{"compound": "clinopyroxene ZnCaGe2O6", "system": "Eu incorporated on the Ca sublattice, growth conditions giving the lowest defect formation energy", "method": "r2SCAN with HSE06 band edges", "formation energy with Fermi level in mid gap [eV]": -0.44}